DFT results

## Ni2Co2SeS7 in P1
r2SCAN results
unit cell volume: 181.1 Å³
number of formula units Z: 1
volume per atom: 15.09 Å³